| Compound | Space group | System | Method | Result |
|---|---|---|---|---|
| Si$_{0.625}$Ge$_{0.375}$/Si$_{0.375}$Ge$_{0.625}$ heterojunction on Si(001) | - | - | HSE06 + spin-orbit coupling | CBO (Si$_{0.375}$Ge$_{0.625}$ − Si$_{0.625}$Ge$_{0.375}$) 0.101 eV; VBO (Si$_{0.625}$Ge$_{0.375}$ − Si$_{0.375}$Ge$_{0.625}$) -0.265 eV; theoretical band gap of Si$_{0.625}$Ge$_{0.375}$ 0.856 eV; theoretical band gap of Si$_{0.375}$Ge$_{0.625}$ 0.693 eV |
| Ge4Se3S | P-1 | (001) surface, ending in 2 Ge over SeS | r²SCAN+rVV10 | surface relaxation Δz of the outer Ge atoms (relative to the slab center, outward positive) -0.04 Å |
| W4ReMo3Sn4 | Amm2 | -1.5% biaxial strain in the (100) plane | HSE06 | average volume per atom 17.9 Å³/atom |
| NbCuGe | No. 139 | - | r²SCAN | E$_{form}$ -0.33 eV per atom |
| Ba$_3$PdAg | No. 63 | - | r²SCAN | Pd-site V$_{zz}$ -1.86 ×10²¹ V/m²; η$_Q$(Pd) 0.64; Pd quadrupolar coupling constant C$_Q$ (absolute value) 29.6 MHz; maximum palladium nuclear quadrupole resonance (NQR) frequency 8.31 MHz; Ag-site V$_{zz}$ -4.04 ×10²¹ V/m²; η$_Q$(Ag) 0.71 |
| La$_3$Pt$_2$Si$_2$N$_3$ | No. 139 | (112) facet, Si-terminated, with LaN beneath | r²SCAN | E$_{surf}$ 1.02 J m⁻² |
| CaNi$_2$F$_6$ | No. 162 | temp. 300 K | r²SCAN+U | 50% thermal conductivity accumulation frequency at 100 nm grain size 103 cm-1; 90% thermal conductivity accumulation frequency at 100 nm grain size 227 cm-1 |
| Ba$_4$Mg$_4$AlGa$_3$ | No. 107 | - | PET-OMat-S (machine-learned potential) | E$_{form}$ -0.27 eV per atom |
| Rb$_2$Li$_2$GeO$_4$ | No. 2 | - | r²SCAN | K/μ 2.00; longitudinal acoustic velocity 4.49 km/s; shear sound velocity 2.46 km/s; mean sound speed 2.74 km/s; Debye temperature 332 K; minimum lattice thermal conductivity 0.86 W/m-K |
| TaRh$_2$ | No. 62 | neutral tantalum vacancy defect, tantalum chemical potential at its upper limit | r²SCAN | formation energy E$_f$ 3.27 eV |
| BaAg2GaF8 | P-1 | - | r²SCAN | Ag-site V$_{zz}$ 5.55 ×10²¹ V/m²; η$_Q$(Ag) 0.96; Ba-site V$_{zz}$ -18.5 ×10²¹ V/m²; η$_Q$(Ba) 0.92; Ba quadrupolar coupling constant C$_Q$ (absolute value) 105 MHz; maximum barium nuclear quadrupole resonance (NQR) frequency 59.7 MHz |
| C$_{10}$H$_8$Br$_2$CdCl$_2$N$_2$ | No. 14 | - | r²SCAN+rVV10 | elastic constant C$_{44}$ 9.5 GPa; elastic constant C$_{55}$ 6.1 GPa; elastic constant C$_{66}$ 3.8 GPa; elastic constant C$_{15}$ -0.4 GPa; elastic constant C$_{25}$ 4.8 GPa; elastic constant C$_{35}$ 3.0 GPa |